Within DFT-PBEsol, inverse trirutile Mn2TeO6 [P4_2/mnm] is found to have a volume of the unit cell (Z = 2) of 189.1 Å³.